formula	symmetry	theory	result
V7Mo2	C2/m	DFT (r2SCAN)	convex hull distance ΔE_hull 9 meV atom⁻¹; E_coh per atom 4.95 eV/atom; total density of states (TDOS) at EF 1.30 per eV per atom; bare Sommerfeld coefficient 27.63 mJ/(mol K²); density 7.36 g/cm^3
MoNi7	Fm-3m	PBEsol+DMFT	electronic specific heat coefficient 28.992 mJ/(mol K²)
Rb3CaCe2S6	C2/m	r2SCAN+rVV10	convex hull distance ΔE_hull 0.0 meV atom⁻¹; E_coh per atom 4.71 eV/atom; total density of states (TDOS) at EF 0.90 per eV per atom; bare Sommerfeld coefficient 25.3 mJ/(mol K²); density 3.74 g/cm^3
La6CoGa2	P-62m	DFT (r2SCAN)	convex hull distance ΔE_hull 67 meV atom⁻¹; E_coh per atom 4.06 eV/atom; total density of states (TDOS) at EF 1.24 per eV per atom; bare Sommerfeld coefficient 26.28 mJ/(mol K²); density 6.69 g/cm^3
Ba6PdSb2N	P2_1/c	r2SCAN+rVV10	convex hull distance ΔE_hull 104 meV atom⁻¹; E_coh per atom 3.74 eV/atom; total density of states (TDOS) at EF 0.22 per eV per atom; bare Sommerfeld coefficient 5.2 mJ/(mol K²); density 5.31 g/cm^3; formation energy E_f calculated with spin–orbit coupling (SOC) -0.918 eV/atom
Ti2VTe6	C2/m	r2SCAN+rVV10	convex hull distance ΔE_hull 28 meV atom⁻¹; E_coh per atom 4.02 eV/atom; total density of states (TDOS) at EF 0.30 per eV per atom; bare Sommerfeld coefficient 6.48 mJ/(mol K²); density 6.27 g/cm^3; formation energy E_f calculated with spin–orbit coupling (SOC) -0.705 eV/atom
Hf3Cu4Ge2	P-62m	DFT (r2SCAN)	phonon entropy Sph(50 K) 27.9 J/(mol K); phonon entropy Sph(100 K) 101.7 J/(mol K); phonon entropy Sph(200 K) 224.1 J/(mol K); phonon entropy Sph(298 K) 306.9 J/(mol K); phonon entropy Sph(600 K) 459.0 J/(mol K); phonon entropy Sph(1000 K) 572.4 J/(mol K)
double perovskite strontium magnesium molybdate (Sr2MgMoO6)	I4/m	DFT (r2SCAN)	phonon entropy Sph(50 K) 16 J/(mol K); phonon entropy Sph(100 K) 59 J/(mol K); phonon entropy Sph(200 K) 145 J/(mol K); phonon entropy Sph(298 K) 216 J/(mol K); phonon entropy Sph(600 K) 368 J/(mol K); phonon entropy Sph(1000 K) 490 J/(mol K)